We ran r²SCAN+rVV10 on BaSr3Pd [Pc] and found that its atomic volume is 47.5 Å^3/atom.
When the barium tungsten oxide BaW$_6$O$_{18}$ [P6mm, No. 183] is calculated with r²SCAN+U, the atomic volume is 14.4 Å^3/atom.
We ran r²SCAN on the potassium copper hafnium sulfide KCuHfS$_3$ [Cmcm, No. 63] and found that its atomic volume is 21.3 Å^3/atom.
When the titanium nitride Ti$_5$N$_6$ [P3, No. 143] is calculated with revTPSS, the atomic volume is 10.2 Å^3/atom.
We ran SCAN on ordered LiTaSe$_{0.5}$Te$_{1.5}$ [P3m1, No. 156] (at 1 GPa) and found that its atomic volume is 20.8 Å^3/atom.
When the strontium silver tin sulfide SrAg$_2$SnS$_4$ [I222, No. 23] (-0.8% uniaxial strain along [010]) is calculated with HSE06, the atomic volume is 24.2 Å^3/atom.
We ran r²SCAN on NaAmBO3 [C2/m] and found that its atomic volume is 12.2 Å^3/atom.
When the barium magnesium nickel fluoride BaMgNiF$_6$ [P-31c, No. 163] is calculated with r²SCAN+U, the atomic volume is 15.1 Å^3/atom.